Au<sub>4</sub>Cu<sub>4</sub>Ge (gold copper germanide) in #139, (001) facet, slab thickness = 3.8 Å
functional: r2SCAN+SOC
remark: doubtful
N(E) within ~0.2 eV of E<sub>F</sub>: 0.457 states/eV per atom

Ni-Pt-Zn compound Ni<sub>4</sub>PtZn<sub>3</sub> in #51
functional: DFT (r2SCAN)
Ni 3d partial density of states at the Fermi level per eV per Ni atom: 0.95
Pt 5d partial density of states at the Fermi level per eV per Pt atom: 0.80
Zn 3d partial density of states at the Fermi level per eV per Zn atom: 0.011